SnAgRb2Br5 (Cmc2_1) | r²SCAN+rVV10 | formation energy: -1.27 eV per atom